DFT results

| Formula | Symmetry | System | Functional | Remark | Result | experiment |
|---|---|---|---|---|---|---|
| Pd7As2Te | I4/mmm | - | r2SCAN | - | width of hyperbolic range 0.03 eV; mean interband ε2 from 800 to 2500 nm 45 | - |
| SrBePaN3 | P21/m | - | r2SCAN shifted to the HSE06 gap | - | refractive index at long wavelengths 2.41; electronic permittivity 5.80; refractive index at 589 nm 2.53; birefringence at long wavelengths 0.259; birefringence at 589 nm 0.302; Abbe number 14 | - |
| karrooite (magnesium dititanate) | Cmcm, No. 63 | gallium-for-magnesium substitution, Ga doping level: 16.7% | SOGGA11 | doubtful: the moment doesn't fit the electron count, so bands are partly filled on this k-mesh | calculated widest gap near the Fermi level 3.047 eV; calculated gap between filled and empty levels 0.000 eV | undoped MgTi2O5 (pseudobrookite, Cmcm): band gap = 3.4 eV |
| orthorhombic ZrSc$_2$Ti$_3$Sn$_3$ | Amm2, No. 38 | - | PBEsol | - | density of states within about 0.2 eV of the Fermi level 1.148 states/eV per atom; shear modulus (Hill average) 45.57 GPa; Young's modulus (Hill average) 118.8 GPa; Poisson's ratio (Hill average) 0.304; longitudinal speed of sound in a polycrystal 5.141 km/s; transverse speed of sound in a polycrystal 2.728 km/s | - |
| rhombohedral Ba$_3$Bi(BO$_3$)$_3$ | R-3, No. 148 | - | r2SCAN | without LO-TO splitting | highest zone-center phonon frequency 1283 cm⁻¹ | - |
| AgCu2SbS4 | I-42m | N on S's site | r2SCAN with HSE06 band edges | - | transition level above valence band (0/-1) 0.02 eV; transition level below conduction band (0/-1) 0.69 eV | - |
| orthorhombic Sr$_3$Ni$_4$Sn$_4$ | Immm, No. 71 | - | r2SCAN | - | colour CIELAB (L*) 76; colour CIELAB (a*) -2; colour CIELAB (b*) 10; colour CIELAB (C*) 10 | - |
| monoclinic Ba$_3$CaIr$_2$O$_9$ | C2/c, No. 15 | neutral vacant barium site, 4e (0, -0.0, 0.25), Ba-rich environment | r2SCAN | - | unrelaxed formation energy 7.82 eV; change of net moment 0.1 μB | - |
| 2H-aluminium phosphide | - | carriers: holes | a model fitted to full electron-phonon transport (PBEsol, on bands fitted to HSE06's, with spin-orbit coupling) | - | best power factor with holes, as a mean over directions, by a model fitted to full matrix elements 14 μW/(cm K²) | - |
| La3PtCu2In3 | P-62m | - | r2SCAN | - | absorption of a small sphere in water (400 to 700 nm) 16 μm²/μm³; absorption of a small sphere in water (700 to 1350 nm) 5.7 μm²/μm³ | - |
| rhombohedral Ba$_2$MgB$_6$O$_{12}$ | R-3, No. 148 | chromium-for-magnesium substitution | HSE06 | further charges may be stable | transition level above valence band (-2/-3) 6.95 eV; transition level below conduction band (-2/-3) 0.24 eV | - |
| tetragonal CaRhSb$_2$ | P4/nmm, No. 129 | Mössbauer signal from 121Sb nuclei | r2SCAN | - | mean isomer shift against InSb -0.35 mm/s | - |
| orthorhombic PtIn$_3$ | Cmcm, No. 63 | - | r2SCAN | - | shear modulus 33.2 GPa; Young's modulus 88.5 GPa; Poisson ratio 0.33; density 10.4 g/cm³; hydrostatic bulk modulus 87.8 GPa; universal anisotropy index 1.0 | - |
| monoclinic La$_2$Fe$_2$Al$_2$C (010) | C2/m, No. 12 | film thickness 8.4 Å | HSE06 | - | density of states within about 0.2 eV of the Fermi level 0.456 states/eV per atom | - |
| YAG (yttrium aluminum garnet) | Ia-3d, No. 230 | - | r2SCAN | - | vibrational free energy (50 K) 81 meV/atom; vibrational free energy (100 K) 80 meV/atom; vibrational free energy (200 K) 75 meV/atom; vibrational free energy (298 K) 63 meV/atom; vibrational free energy (600 K) -5 meV/atom; vibrational free energy (1000 K) -149 meV/atom | - |
| tetragonal NaVWI$_6$ | P4$_2$/m, No. 84 | - | HSE06 | - | calculated band gap 2.4 eV | - |
| BiSiF7 | P21 | - | r2SCAN | signs depend on the cell's orientation | piezoelectric strain coefficient (d14) 0.1 pC/N; piezoelectric strain coefficient (d16) -5.4 pC/N; piezoelectric strain coefficient (d21) 1.4 pC/N; piezoelectric strain coefficient (d22) -10.2 pC/N; piezoelectric strain coefficient (d23) -0.6 pC/N; piezoelectric strain coefficient (d25) -4.3 pC/N | - |
| monoclinic PdAs$_4$ | P2$_1$/c, No. 14 | - | r2SCAN | - | nearest neighbours (As–As) 2.46 Å; nearest neighbours (Pd–As) 2.55 Å | - |
| orthorhombic La$_2$PdCuZn$_4$ | Amm2, No. 38 | - | r2SCAN | - | mean Bader basin volume (La) 22.3 Å³; mean Bader basin volume (Pd) 21.4 Å³; mean Bader basin volume (Cu) 17.2 Å³; mean Bader basin volume (Zn) 18.1 Å³ | - |
| tetragonal RbZn$_4$P$_3$ | P4/mmm, No. 123 | - | HSE06 + spin-orbit coupling | - | undoped conductivity over relaxation time (a, 600 K) 0.0015 ×10¹⁸ per Ω m s; undoped conductivity over relaxation time (a, 900 K) 0.055 ×10¹⁸ per Ω m s; undoped conductivity over relaxation time (c, 900 K) 0.0012 ×10¹⁸ per Ω m s | - |
| trigonal MgCdMnTe$_3$ | P3m1, No. 156 | - | r2SCAN | - | mean spins with what they induce (Mn) 4.91 μB | - |
| monoclinic Sm$_2$CoScO$_6$ | P2$_1$/c, No. 14 | hydrogen interstitial, defect formation energy minimized over growth conditions | r2SCAN with HSE06 band edges | - | formation energy with Fermi level at valence band top (charge +1) -1.01 eV; formation energy with Fermi level at valence band top (charge 0) 2.00 eV; formation energy with Fermi level at valence band top (charge -1) 6.57 eV | - |
| orthorhombic Ca$_2$PO$_3$N | Pnma, No. 62 | - | HSE06 | - | formation energy -2.5 eV per atom | - |
| triclinic C$_{14}$H$_{18}$O$_6$ | P-1, No. 2 | - | r2SCAN+rVV10 | - | distance to the next valence band 1.47 eV | - |